Calculated properties

Sc4FeCu [P4/mmm, #123] by r2SCAN meta-GGA → electric field gradient (EFG) V_zz at iron nuclei 1.60 ×10²¹ V/m², EFG asymmetry parameter η at the Fe site 0.00, electric field gradient (EFG) V_zz at copper nuclei -0.15 ×10²¹ V/m², EFG asymmetry parameter η at the Cu site 0.00, unsigned quadrupole coupling constant (QCC) of Cu 0.812 MHz, highest-frequency Cu NQR line 0.406 MHz
Ca3GeN3 [R-3] by GW (G0W0 from r²SCAN) → theoretical band-gap energy 1.5 eV
Sr3Mg3Zn8 [Immm, #71] by r2SCAN meta-GGA → color coordinate L* 87, CIE 1976 a* coordinate 0.00, b* (CIELAB color) 5, C* (CIELAB color) 5
LaScPd2Si2 [P-3m1, #164] by r2SCAN meta-GGA → elastic constant C11 223 GPa, elastic constant C12 88.7 GPa, elastic constant C13 64.6 GPa, elastic constant C33 161 GPa, elastic constant C44 48.4 GPa, elastic constant C14 11.5 GPa